formula, space group, method, ΔE_f [eV/atom]
Cu4BrCl5, Pmmn, r2SCAN, -0.7
NiFeZr8Ru7Te8, F-43m, r2SCAN+rVV10, -0.7